DFT results

With r2SCAN+rVV10, we obtain for CrPo2 (space group Pnnm, orthorhombic) an energy above hull of 57 meV/atom, a cohesive energy of 2.98 eV/atom, a states at Fermi level of 0.56 per eV per atom, an unenhanced Sommerfeld coefficient of 3.93 mJ/(mol K²), a density of 9.01 g/cm³ and a formation energy with spin-orbit coupling of -0.039 eV/atom.
With r2SCAN, we obtain for CoFeTiGe (space group F-43m, cubic) an energy above hull of 82 meV/atom, a cohesive energy of 4.87 eV/atom, a states at Fermi level of 0.27 per eV per atom, an unenhanced Sommerfeld coefficient of 2.56 mJ/(mol K²) and a density of 7.98 g/cm³.
Calculations on Cu3CoLa4 (space group Pmm2, orthorhombic) with r2SCAN yield an energy above hull of 55 meV/atom, a cohesive energy of 4.10 eV/atom, a states at Fermi level of 0.82 per eV per atom, an unenhanced Sommerfeld coefficient of 15.44 mJ/(mol K²) and a density of 6.83 g/cm³.
With r2SCAN, we obtain for Zn2Rh2Ge (space group P4/mbm, tetragonal) an energy above hull of 104 meV/atom, a cohesive energy of 3.93 eV/atom, a states at Fermi level of 0.42 per eV per atom, an unenhanced Sommerfeld coefficient of 4.90 mJ/(mol K²) and a density of 9.05 g/cm³.
With r2SCAN, we obtain for Sn3Ag2Se6 (space group C2/m, monoclinic) an energy above hull of 6 meV/atom, a cohesive energy of 3.15 eV/atom, a states at Fermi level of 0.26 per eV per atom, an unenhanced Sommerfeld coefficient of 6.7 mJ/(mol K²), a density of 6.47 g/cm³ and a formation energy with spin-orbit coupling of -0.350 eV/atom.
Calculations on Pd3CaSr2Sb4 (space group P-4m2, tetragonal) with r2SCAN+rVV10 yield an energy above hull of 89 meV/atom, a cohesive energy of 3.92 eV/atom, a states at Fermi level of 0.47 per eV per atom, an unenhanced Sommerfeld coefficient of 11.1 mJ/(mol K²), a density of 6.72 g/cm³ and a formation energy with spin-orbit coupling of -0.858 eV/atom.
With r2SCAN, we obtain for SnPd2BaSb (space group P4/nmm, tetragonal) an energy above hull of 40 meV/atom, a cohesive energy of 4.00 eV/atom, a states at Fermi level of 0.51 per eV per atom, an unenhanced Sommerfeld coefficient of 6.05 mJ/(mol K²), a density of 7.93 g/cm³ and a formation energy with spin-orbit coupling of -0.787 eV/atom.
Calculations on Sc6Mg2CN (space group Fm-3m) with r2SCAN yield an energy above hull of 0.0 meV/atom, a cohesive energy of 4.65 eV/atom, a states at Fermi level of 0.53 per eV per atom, an unenhanced Sommerfeld coefficient of 12.4 mJ/(mol K²) and a density of 3.01 g/cm³.
Calculations on Ca2Pt9Ga6 (space group P6/mmm) with r2SCAN yield an energy above hull of 82 meV/atom, a cohesive energy of 5.03 eV/atom, a states at Fermi level of 0.33 per eV per atom, an unenhanced Sommerfeld coefficient of 13.4 mJ/(mol K²), a density of 11.77 g/cm³ and a formation energy with spin-orbit coupling of -0.743 eV/atom.
With r2SCAN, we obtain for CuLaBN (space group P4/nmm, tetragonal) an energy above hull of 103 meV/atom, a cohesive energy of 5.58 eV/atom, a states at Fermi level of 0.42 per eV per atom, an unenhanced Sommerfeld coefficient of 4.00 mJ/(mol K²) and a density of 6.93 g/cm³.
With r2SCAN, we obtain for ZnPtRhCa2 (space group Imm2, orthorhombic) an energy above hull of 0.0 meV/atom, a cohesive energy of 4.10 eV/atom, a states at Fermi level of 0.34 per eV per atom, an unenhanced Sommerfeld coefficient of 4.05 mJ/(mol K²), a density of 7.20 g/cm³ and a formation energy with spin-orbit coupling of -0.727 eV/atom.
Calculations on ZrInBi (space group P4/nmm) with r2SCAN+rVV10 yield an energy above hull of 87 meV/atom, a cohesive energy of 4.04 eV/atom, a states at Fermi level of 0.43 per eV per atom, an unenhanced Sommerfeld coefficient of 3.03 mJ/(mol K²), a density of 8.97 g/cm³ and a formation energy with spin-orbit coupling of -0.301 eV/atom.
With r2SCAN, we obtain for BiAuNb (space group I4/mmm, tetragonal) an energy above hull of 42 meV/atom, a cohesive energy of 4.13 eV/atom, a states at Fermi level of 0.50 per eV per atom, an unenhanced Sommerfeld coefficient of 3.57 mJ/(mol K²), a density of 12.58 g/cm³ and a formation energy with spin-orbit coupling of -0.040 eV/atom.
Calculations on AlMo2V2 (space group C2/m, monoclinic) with r2SCAN yield an energy above hull of 85 meV/atom, a cohesive energy of 5.00 eV/atom, a states at Fermi level of 0.95 per eV per atom, an unenhanced Sommerfeld coefficient of 11.15 mJ/(mol K²) and a density of 7.33 g/cm³.
Calculations on RbLiSnSb2 (space group I-4m2) with r2SCAN+rVV10 yield an energy above hull of 0.0 meV/atom, a cohesive energy of 2.76 eV/atom, a states at Fermi level of 0.017 per eV per atom, an unenhanced Sommerfeld coefficient of 0.20 mJ/(mol K²), a density of 4.81 g/cm³ and a formation energy with spin-orbit coupling of -0.461 eV/atom.
Calculations on ordered RuGa0.5Al0.5 (space group Fm-3m, cubic) with r2SCAN yield an energy above hull of 7 meV/atom, a cohesive energy of 5.27 eV/atom, a states at Fermi level of 0.82 per eV per atom, an unenhanced Sommerfeld coefficient of 3.84 mJ/(mol K²) and a density of 9.28 g/cm³.